Calculated properties

We ran r2SCAN+rVV10 with HSE06 band edges on the Pd3P2S8(0001) [P-3m1]/InN(10-10) [P63mc] interface and found that its valence band offset of Pd3P2S8 with respect to InN is -1.42 eV and its conduction band offset of Pd3P2S8 with respect to InN is 0.42 eV. We ran r2SCAN+rVV10 with HSE06 band edges on the LiCl(100) [Fm-3m]/ZnO(10-10) [P63mc] interface and found that its valence band offset of LiCl with respect to ZnO is -1.09 eV and its conduction band offset of LiCl with respect to ZnO is 4.29 eV.